First-principles data

[r2SCAN] BaScNi₄P₄ (P4/mmm): energy above the hull (EAH) = 27 meV per atom, cohesion energy = 4.76 eV/atom, D(EF) = 0.56 per eV per atom, bare Sommerfeld coefficient = 13.3 mJ/(mol K²), ρ = 5.78 g cm⁻³
[PBEsol+DMFT] Ti2I5Br (Amm2): Sommerfeld coefficient = 53.088 mJ/(mol K²)
[r2SCAN] Sc₄RuSb (P2₁/m): energy above the hull (EAH) = 68 meV per atom, cohesion energy = 4.79 eV/atom, D(EF) = 0.57 per eV per atom, bare Sommerfeld coefficient = 8.04 mJ/(mol K²), ρ = 5.25 g cm⁻³, DFT+SOC formation energy = -0.633 eV/atom
[r2SCAN] AuSn with copper occupying 5 out of 10 gold sites and lead occupying 5 out of 10 tin sites: relative formation volume ΔVf/V_elements = -0.443 %, formation enthalpy ΔHf = -0.0629 eV/atom, energy relative to competing phases = 0.033 eV/atom